crystal; symmetry; theory; remark; result
cubic Al1 Ga3 Sb4; P-43m; PBE; -; "volume of the unit cell 240.5 Å³; number of formula units Z 1; volume per atom 30.06 Å³"
rhombohedral Ba2 La2 O12 W2 Zn1; R-3; r2SCAN; -; "volume of the unit cell (hexagonal axes) 771.8 Å³; number of atoms in the cell 57"
ScSi; Pnma; PBEsol; -; volume of the unit cell (8 atoms) 140.9 Å³
tetragonal In1 P1 Pt5; P4/mmm; r2SCAN; -; "volume of the unit cell (Z = 1) 110.3 Å³; volume per atom 15.76 Å³"
orthorhombic MoBr3 (molybdenum tribromide); Pmmn; optB88-vdW; -; "volume of the unit cell 459.2 Å³; number of atoms in the cell 16"
LiNbO3-type lithium osmate; -; HSE06; -; volume of the unit cell (hexagonal axes, 30 atoms) 292.5 Å³
Ag2InSn; P4/mmm; r2SCAN; -; "volume of the unit cell (Z = 1) 84.26 Å³; volume per atom 21.06 Å³"
α-sodium tetraborate; -; LAK; -; "volume of the unit cell 576.7 Å³; number of formula units Z 4; volume per atom 11.09 Å³"
CuAl8; I4/mmm; r2SCAN; -; "volume of the unit cell (Z = 2) 276.5 Å³; volume per atom 15.36 Å³"
Aurivillius-phase Sr2Bi4Ti5O18; Aea2; r2SCAN+rVV10; -; "volume of the unit cell 1442 Å³; number of formula units Z 4; volume per atom 12.43 Å³"
TmLaMn2Ag4; Cmcm; PBE; -; volume of the unit cell (32 atoms) 704.0 Å³
rhombohedral perovskite BiAlO3; -; PET-OMat-S (machine-learned potential); -; volume of the unit cell (hexagonal axes, 30 atoms) 341.7 Å³
monoclinic Ag2 In1 S1 Se2; Cc; r2SCAN+rVV10; -; "volume of the unit cell 615.4 Å³; number of formula units Z 4; volume per atom 25.64 Å³"
wurtzite zinc telluride; -; r2SCAN+rVV10; -; "volume of the unit cell 112.5 Å³; number of formula units Z 2; volume per atom 28.12 Å³"
hexagonal Co1 Fe3 Lu2; P6_3/mmc; r2SCAN; -; "volume of the unit cell 186.7 Å³; number of atoms in the cell 12; volume per atom 15.56 Å³"
triclinic Cl5 Li1 Sn2; P1; PBEsol; -; "volume of the unit cell (8 atoms) 213.7 Å³; volume per atom 26.72 Å³"
monoclinic Cr2 N4 Ti1 V1; Cm; r2SCAN; doubtful; "volume of the unit cell 291.1 Å³; number of atoms in the cell 32"
orthorhombic Bi2WO6 (bismuth tungstate); Pca2_1; r2SCAN; -; "volume of the unit cell (36 atoms) 499.3 Å³; volume per atom 13.87 Å³"
cubic Ga1 Ir1 Li1 Ta1; F-43m; LDA; -; volume of the unit cell (16 atoms) 221.5 Å³
trigonal C4 Ge1 Si4 Sn1; P3m1; PBEsol; -; "volume of the unit cell 130.1 Å³; number of formula units Z 1"
NiAs-type PtPb; -; optB86b-vdW; -; "volume of the unit cell 90.12 Å³; number of formula units Z 2"
TiSi2O6; C222; PBE; -; "volume of the unit cell (Z = 2) 287.9 Å³; volume per atom 15.99 Å³"
Ca2ScO3; Immm; LDA; -; volume of the unit cell (12 atoms) 144.3 Å³
orthorhombic Sn1 Ta3; Cmcm; vdW-DF-C09; -; "volume of the unit cell 297.4 Å³; number of atoms in the cell 16"
trigonal Bi1 I3 Li4 Se2; P-3m1; r2SCAN+D4; -; "volume of the unit cell 528.8 Å³; number of formula units Z 2"
cubic Al1 Mn1 Ru1 Sc1; F-43m; r2SCAN; -; volume of the unit cell (16 atoms) 244.6 Å³
tetragonal Ce1 Fe2 P2; I4/mmm; PBEsol; -; "volume of the unit cell 141.7 Å³; number of atoms in the cell 10"
orthorhombic Al1 As4 Ga3; Pmm2; PBEsol; -; "volume of the unit cell 182.0 Å³; number of formula units Z 1"
cubic Cs2TiF6 (cesium hexafluorotitanate); Fm-3m; r2SCAN; -; "volume of the unit cell 737.3 Å³; number of formula units Z 4"
cubic SnO2 (tin dioxide); Fd-3m; r2SCAN; -; volume of the unit cell (48 atoms) 715.4 Å³
orthorhombic Cd1 Mg2 Te4 Zn1; Pmm2; PBEsol; -; "volume of the unit cell 257.3 Å³; number of formula units Z 1; volume per atom 32.16 Å³"
orthorhombic WAs2 (tungsten diarsenide); Cmc2_1; PBEsol; -; volume of the unit cell (12 atoms) 201.7 Å³